Simulation summary

We ran HSE on NiPtPdCu (space group F-43m) and found that its volume of the unit cell (Z = 4) is 213.1 Å³.